At the r²SCAN level, scandium germanide (Sc5Ge4) (space group Pnma, orthorhombic) shows a mean E_vac for a set of vacancies of 1.64 eV.

At the r2SCAN+rVV10 with HSE06 band edges level, AlAs(111)A grown on cubic CdS(111)B, coincidence cell 3 (remark: not checked against measurements) shows a valence-band offset (AlAs minus CdS) of 0.71 eV and a conduction-band offset (AlAs minus CdS) of 0.58 eV.

According to r²SCAN, LaYZn2As2O2 (space group P4mm, tetragonal) (at a temperature of 600 K) has a single-grain lattice thermal conductivity κl (a axis, 100 nm grain) of 2.7 W/mK, a b-axis lattice thermal conductivity of a single 100 nm grain of 2.7 W/mK and a phonon thermal conductivity in the c direction inside one 100 nm grain of 0.77 W/mK.

According to r2SCAN with HSE06 band edges, S on Zn's site in MgZnS2 (space group P-4m2) (in the growth that favours it most) has a defect formation energy with EF halfway between the VBM and CBM of 2.18 eV.